First-principles data

Calculations on NaIn$_3$P$_2$Te$_2$ (P$\bar{4}$m2) with HISS yield a unit cell volume (8 atoms) of 246.7 Å³ and a volume per atom of 30.84 Å³.

Calculations on LuFClI (R3m) with SevenNet-l3i5+D3(BJ) (machine-learned potential) yield a volume of the conventional unit cell (hexagonal axes, 12 atoms) of 277.5 Å³.

Calculations on Au$_2$Cu intermetallic (I4/mmm) with EAM (force field) yield a unit cell volume (Z = 2) of 91.79 Å³.

Calculations on MgCd$_5$Se$_6$ (magnesium cadmium selenide) (P3m1) with PET-OMAD-S+D3(BJ) (machine-learned potential) yield a volume of the conventional unit cell (Z = 1) of 323.2 Å³ and a volume per atom of 26.93 Å³.

With DFT (r2SCAN), we obtain for SrSn$_4$ intermetallic (Cmcm) a unit cell volume (20 atoms) of 579.6 Å³.

Calculations on PtBeSi (platinum beryllium silicide) (Pnma) with DFT-PBE yield a volume of the conventional unit cell of 161.2 Å³, a number of formula units Z of 4 and a volume per atom of 13.43 Å³.

With DFT (r2SCAN), we obtain for WTc intermetallic (Pm$\bar{3}$m) a unit cell volume of 30.16 Å³ and a number of formula units Z of 1.

Calculations on FePt$_2$Mn intermetallic (Cmmm) with DFT-PBEsol yield a volume of the conventional unit cell of 108.7 Å³ and a number of atoms in the cell of 8.

Calculations on LaNi4Si (Cmmm) with DFT-PBEsol yield a volume of the conventional unit cell of 166.3 Å³ and a number of atoms in the cell of 12.

Calculations on Pd$_4$Ga intermetallic (Fdd2) with DFT (r2SCAN) yield a unit-cell volume (40 atoms) of 596.8 Å³.

With DFT (r2SCAN), we obtain for Ca$_{12}$Al$_{14}$O$_{33}$ (calcium aluminum oxide) (P1) a unit cell volume (Z = 1) of 859.6 Å³.

With DFT (r2SCAN), we obtain for Ir$_2$HfAl intermetallic (P4/mmm) a cell volume (4 atoms) of 62.20 Å³.

Calculations on K$_2$NaNbO$_4$ (potassium sodium niobium oxide) (I$\bar{4}$) with DFT-PBEsol yield a volume of the conventional unit cell of 302.9 Å³ and a number of formula units Z of 2.

With r2SCANh, we obtain for Ag8Al7MoO16 (P-3m1) a unit cell volume of 362.2 Å³, a number of atoms in the cell of 32 and a volume per atom of 11.32 Å³.

With hybrid DFT (HSE06), we obtain for GaSiSb (P-3m1) a volume of the conventional unit cell (Z = 2) of 154.6 Å³.

With PET-OMAD-S (machine-learned potential), we obtain for SrAu$_4$ZnIn intermetallic (I$\bar{4}$m2) a unit-cell volume of 274.6 Å³ and a number of atoms in the cell of 14.

With DFT-PBEsol, we obtain for YHfInGa intermetallic (F$\bar{4}$3m) a unit cell volume of 344.9 Å³, a number of atoms in the cell of 16 and a volume per atom of 21.56 Å³.

With MACE-MPA-0 (machine-learned potential), we obtain for Pr (Fm$\bar{3}$m) a unit cell volume (4 atoms) of 145.4 Å³.

With DFT-PBE, we obtain for Li$_4$BaTe$_3$ (lithium barium telluride) (R$\bar{3}$m) a unit cell volume (hexagonal axes) of 680.9 Å³ and a number of atoms in the cell of 24.

With PET-OMat-S (machine-learned potential), we obtain for CrFeSi2 (Fm-3m) a unit-cell volume (Z = 4) of 180.3 Å³.

Calculations on PtCu$_{15}$ intermetallic (P$\bar{6}$m2) with optPBE-vdW yield a unit cell volume of 199.6 Å³ and a number of atoms in the cell of 16.

With DFT-PBEsol, we obtain for TiRu$_5$CoAl$_5$ intermetallic (I$\bar{4}$m2) a volume of the conventional unit cell of 313.5 Å³ and a number of atoms in the cell of 24.

Calculations on Ba$_2$As (barium arsenide) (I$\bar{4}$2d) with r2SCAN+rVV10 yield a unit cell volume of 981.8 Å³, a number of atoms in the cell of 24 and a volume per atom of 40.91 Å³.

Calculations on Na$_2$PbCdTe$_4$ (sodium lead cadmium telluride) (I$\bar{4}$) with r2SCAN+rVV10 yield a cell volume (16 atoms) of 606.2 Å³.

With DFT (r2SCAN), we obtain for BaAg$_2$PbSSe$_3$ (Cm) a cell volume (Z = 2) of 442.6 Å³ and a volume per atom of 27.66 Å³.

Calculations on ThSnS$_3$ (thorium tin sulfide) (P2$_1$/m) with MACE-MPA-0+D3(BJ) (machine-learned potential) yield a cell volume of 239.5 Å³, a number of formula units Z of 2 and a volume per atom of 23.95 Å³.

With DFT (r2SCAN), we obtain for SrRuFeO$_6$ (strontium ruthenium iron oxide) (P$\bar{3}$1c) a conventional cell volume of 235.8 Å³ and a number of formula units Z of 2.

With DFT-PBE, we obtain for WRuAgAl intermetallic (F$\bar{4}$3m) a unit cell volume (Z = 4) of 247.3 Å³.

With DFT-PBEsol, we obtain for RbCrCl$_3$ (rubidium chromium chloride) (C2/c) (remark: not the ground state) a unit cell volume (Z = 8) of 1045 Å³.

With DFT-PBEsol, we obtain for Li3SbS4 (Pmn21) a cell volume V (Z = 2) of 344.1 Å³.

Calculations on Si$_3$C$_2$ (Cm) with hybrid DFT (HSE06) yield a unit cell volume (20 atoms) of 234.4 Å³.

With hybrid DFT (HSE06), we obtain for PbHg$_2$Zn$_3$Se$_6$ (lead mercury zinc selenide) (Pmm2) a conventional cell volume (12 atoms) of 330.6 Å³ and a volume per atom of 27.55 Å³.